Simulation summary

Task: estimate the r²SCAN result for Fe3Pd12Ga (P4/mmm, tetragonal).
Answer: states at the Fermi level per eV per atom of its element (Fe 3d) 0.30, states at the Fermi level per eV per atom of its element (Pd 4d) 0.49, states at the Fermi level per eV per atom of its element (Ga 4s) 0.094 and states at the Fermi level per eV per atom of its element (Ga 4p) 0.15

Task: estimate the r²SCAN result for ScPdCuGa (F-43m, cubic).
Answer: states at the Fermi level per eV per atom of its element (Sc 3d) 0.80, states at the Fermi level per eV per atom of its element (Pd 4d) 0.25, states at the Fermi level per eV per atom of its element (Cu 3d) 0.15, states at the Fermi level per eV per atom of its element (Ga 4s) 0.033 and states at the Fermi level per eV per atom of its element (Ga 4p) 0.50

Q: What does r²SCAN give for Ag14AuGa (Amm2, orthorhombic)?
A: The states at the Fermi level per eV per atom of its element (Ag 4d) is 0.038, the states at the Fermi level per eV per atom of its element (Au 5d) is 0.068, the states at the Fermi level per eV per atom of its element (Ga 4s) is 0.090 and the states at the Fermi level per eV per atom of its element (Ga 4p) is 0.51.

Q: What does r²SCAN give for Y2CuZn2 (C2/m, monoclinic)?
A: The states at the Fermi level per eV per atom of its element (Y 4d) is 1.10, the states at the Fermi level per eV per atom of its element (Cu 3d) is 0.10 and the states at the Fermi level per eV per atom of its element (Zn 3d) is 0.013.

Task: estimate the r²SCAN result for Ba2NiRhZn6 (R-3m, rhombohedral).
Answer: states at the Fermi level per eV per atom of its element (Ba 5d) 0.86, states at the Fermi level per eV per atom of its element (Ni 3d) 0.40, states at the Fermi level per eV per atom of its element (Rh 4d) 0.35 and states at the Fermi level per eV per atom of its element (Zn 3d) 0.009

Task: estimate the r²SCAN result for Hf2AuAl (Amm2, orthorhombic).
Answer: states at the Fermi level per eV per atom of its element (Hf 5d) 1.19, states at the Fermi level per eV per atom of its element (Au 5d) 0.15 and states at the Fermi level per eV per atom of its element (Al 3p) 0.27

Q: What does r²SCAN give for Na2MgPb (P63/mmc)?
A: The states at the Fermi level per eV per atom of its element (Pb 6s) is 0.00 and the states at the Fermi level per eV per atom of its element (Pb 6p) is 0.060.

Task: estimate the r²SCAN result for Hf2V3Ni (R-3m, rhombohedral).
Answer: states at the Fermi level per eV per atom of its element (Hf 5d) 0.52, states at the Fermi level per eV per atom of its element (V 3d) 1.09 and states at the Fermi level per eV per atom of its element (Ni 3d) 0.54

Q: What does r²SCAN give for ScRh4Sn2 (R-3m, rhombohedral)?
A: The states at the Fermi level per eV per atom of its element (Sc 3d) is 0.18, the states at the Fermi level per eV per atom of its element (Rh 4d) is 0.29, the states at the Fermi level per eV per atom of its element (Sn 5s) is 0.036 and the states at the Fermi level per eV per atom of its element (Sn 5p) is 0.15.

Task: estimate the r²SCAN result for Ti4IrN2 (Cmcm, orthorhombic).
Answer: states at the Fermi level per eV per atom of its element (Ti 3d) 0.53, states at the Fermi level per eV per atom of its element (Ir 5d) 0.30 and states at the Fermi level per eV per atom of its element (N 2p) 0.051

Q: What does r²SCAN give for VMn2As4 (C2/m, monoclinic)?
A: The states at the Fermi level per eV per atom of its element (V 3d) is 0.45, the states at the Fermi level per eV per atom of its element (Mn 3d) is 0.25, the states at the Fermi level per eV per atom of its element (As 4s) is 0.013 and the states at the Fermi level per eV per atom of its element (As 4p) is 0.21.

Q: What does r²SCAN give for Sr3Ag3Al8 (Immm, orthorhombic)?
A: The states at the Fermi level per eV per atom of its element (Sr 4d) is 0.43, the states at the Fermi level per eV per atom of its element (Ag 4d) is 0.044 and the states at the Fermi level per eV per atom of its element (Al 3p) is 0.29.